DFT results

Formula  Space group  System  Functional  Remark  Result
RuB2  Pmmn  holes  r2SCAN + spin-orbit coupling  The undoped crystal's own electrons and holes change the coefficient by 10 μV/K or more up to 10²¹ per cm³ at 300 K, up to 10²¹ at 600 K and up to 10²¹ at 900 K, and the second set's often at heavier doping and lower temperature too. Those values, of which some even have their sign reversed, hang on the overlap, and on giving electrons and holes the same relaxation time. r2SCAN can close a real gap. HSE06 gives these bands no gap  Seebeck coefficient S at T = 900 K and doping concentration 1e+18 cm⁻³ -3 μV K⁻¹; Seebeck coefficient S at T = 900 K and doping concentration 1e+19 cm⁻³ -3 μV K⁻¹; Seebeck coefficient S at T = 900 K and doping concentration 1e+20 cm⁻³ -2 μV K⁻¹; Seebeck coefficient S at T = 900 K and doping concentration 1e+21 cm⁻³ 0 μV K⁻¹
trigonal Cd3MgSe3Te  P3m1  (11-20) slab, film thickness 10.9 Å  HSE06 hybrid DFT  -  surface ionisation energy 5.98 eV
orthorhombic AlB4Mn3  Pmmm  -  PBEsol+DMFT  -  maximum PM-phase persistent d-shell moment 1.362 μB; highest instantaneous on-site magnetic moment of the d electrons 2.210 μB
Pb4HgSe5  I4/mmm  -  PET-MAD-S 1.6 (machine-learned potential)  without LO-TO splitting  highest phonon wavenumber at q = 0 (without LO–TO splitting) 164 cm^-1
monoclinic C2F6Na2O4Sb2  C2/c  hole-type charge carriers  HSE06 + spin-orbit coupling  -  Seebeck coefficient S at T = 900 K and doping concentration 1e+18 cm⁻³ 775 μV K⁻¹; Seebeck coefficient S at T = 900 K and doping concentration 1e+19 cm⁻³ 577 μV K⁻¹; Seebeck coefficient S at T = 900 K and doping concentration 1e+20 cm⁻³ 379 μV K⁻¹; Seebeck coefficient S at T = 900 K and doping concentration 1e+21 cm⁻³ 183 μV K⁻¹
orthorhombic Bi2PtSr  Cmcm  -  r2SCAN+rVV10  -  principal EFG component Vzz at the Sr site -0.41 ×10²¹ V/m²; strontium electric field gradient (EFG) asymmetry parameter 0.51; unsigned quadrupole coupling constant (QCC) of Sr 3.02 MHz; highest nuclear quadrupole resonance frequency of strontium 0.493 MHz
tetragonal AuHf4In  P4/mmm  -  r2SCAN meta-GGA  -  optical dielectric constant (real part, 633 nm) 6.9; Im(ε) at 633 nm 25
tetragonal K2N4WZr  I-4  -  r2SCAN meta-GGA  -  effective mass of electrons 0.96 m_e
tetragonal Sn2TaV5  P-4m2  -  r2SCAN meta-GGA  -  formation enthalpy -0.10 eV per atom
rhombohedral Ag6F12Rh  R-3  -  r2SCAN meta-GGA  -  ratio of bulk to shear moduli (K/G) 5.14; longitudinal speed of sound 3.72 km/s; shear-wave speed cs 1.46 km/s; mean sound speed 1.66 km/s; Debye temperature θD 202 K; κL,min 0.62 W/(m K)
monoclinic Al3Mn4  C2/m  -  r2SCAN meta-GGA  -  largest phonon frequency in the Brillouin zone 347 cm^-1; mean vibrational frequency 212 cm^-1; Debye temperature ΘD based on the mean phonon frequency ⟨ω⟩ 407 K; largest gap in the vibrational density of states (VDOS) 0 cm^-1; zero-point vibrational energy (ZPVE) 39.4 meV per atom; constant-volume specific heat (Cv, 298 K) 0.528 J g⁻¹ K⁻¹
Ag2TeSeS2  Cc  -  r2SCAN meta-GGA  -  elastic tensor component C11 53.3 GPa; elastic tensor component C12 26.1 GPa; elastic tensor component C13 15.3 GPa; elastic tensor component C22 65.8 GPa; elastic tensor component C23 22.5 GPa; elastic tensor component C33 37.5 GPa
orthorhombic Ca3Pd2Sb2  Pbcm  -  r2SCAN meta-GGA  -  formation enthalpy -1.04 eV per atom
triclinic Cs2SSe2Ti  P-1  -  r2SCAN+rVV10 shifted to the HSE06 gap  -  RI (long-wavelength limit) 2.07; electronic dielectric constant 4.28; refractive index at a wavelength of 589 nm 2.23; Δn (long-wavelength limit) 0.239; birefringence at a wavelength of 589 nm 0.313; threshold energy for direct absorption of 1 per micrometer 2.32 eV
α-N5P3  C2/c  absolute temperature 300 K  r2SCAN meta-GGA  -  median MFP of heat-carrying phonons 10 nm; median group velocity vg of the heat carriers 4.6 km/s; median relaxation time of heat-carrying phonons 2.5 ps
tetragonal MgPPt5  P4/mmm  -  WC  doubtful: it includes the strain energy of another functional's geometry  formation enthalpy -0.59 eV per atom
tetragonal CoCu2Ni2  I4mm  -  DFT (PBEsol)  -  average volume per atom 10.7 Å3/atom
orthorhombic AlCr2O7Sr2Y  Ima2  -  r2SCAN+U  -  G-modulus 69.3 GPa; Young's modulus E 173 GPa; Poisson's ratio σ 0.25; density 4.95 g/cm3; bulk modulus B 109 GPa; elastic anisotropy index Aᵁ 0.42
rhombohedral K3Rb3S2Se3Te  R3  +1.5% [1-100] uniaxial strain  DFT (PBEsol)  -  E(ε) − E(0) 0.533 meV per atom; σ (uniaxial, tension positive) 0.323 GPa
Y4Rh3Ga  Pmm2  -  r2SCAN meta-GGA  -  Fermi-level DOS projected onto Y 4d orbitals (per eV per Y atom) 0.64; Fermi-level DOS projected onto Rh 4d orbitals (per eV per Rh atom) 0.31; Fermi-level DOS projected onto Ga 4s orbitals (per eV per Ga atom) 0.029; Fermi-level DOS projected onto Ga 4p orbitals (per eV per Ga atom) 0.91
cubic BaCa3Cs4F12  Im-3m  -  r2SCAN meta-GGA  -  effective mass of electrons 0.47 m_e
orthorhombic Mg2O3Zn  Cmc21  lithium substituting for zinc, defect formation energy minimized over growth conditions  r2SCAN with HSE06 band edges  further charges may be stable  formation energy (charge 0, Fermi level at VBM) 1.55 eV; formation energy (charge -1, Fermi level at VBM) 3.05 eV
Pt6AuIn  P4/mmm  -  r2SCAN meta-GGA  -  width of the hyperbolic frequency range 0.00 eV; average interband ε₂ between 800 and 2500 nm 48
trigonal Ag3O4Sb  P-3m1  -  r2SCAN meta-GGA  -  net spin moment 0.00 μB per atom